Calculations on GaAs with 50% GaP, doped with 10^18.3 cm⁻³ Be, grown at 720 °C with anion share 0.75 and 10^−1 bar of hydrogen, annealed at 550 °C with VASP (PBEsol) yield a log10 of the holes per cm³ of 18.23, an acceptor level of 0.0297 eV, a log10 of the compensating charge per cm³ of 13.95 and a supersaturation of -0.709 eV.
With our DFT code (r2SCAN), we obtain for GaP, doped with 10^18.95 cm⁻³ Be, grown at 1000 °C with anion share 0.45 and 10^0 bar of hydrogen a log10 of the holes per cm³ of 18.95, an acceptor level of 0.0392 eV, a log10 of the compensating charge per cm³ of 13.75 and a supersaturation of -0.700 eV.
With VASP (PBEsol with hybrid band edges), we obtain for SnSe, doped with 10^20.1 cm⁻³ Na, grown at 500 °C with anion share 1 a log10 of the holes per cm³ of 20.10, an acceptor level of 0.00163 eV and a supersaturation of 0.0184 eV.
Calculations on magnesium-doped Cu2O with a dopant concentration of 10^15 cm⁻³, annealed at 775 °C after growth at 950 °C, an anion share of 1 and a hydrogen partial pressure of 10^−2 bar with VASP (PBEsol) (remark: hydrogen from H2 or its compound with the anion, whichever gives it the lower chemical potential) yield a log10 of the holes per cm³ of 20.69.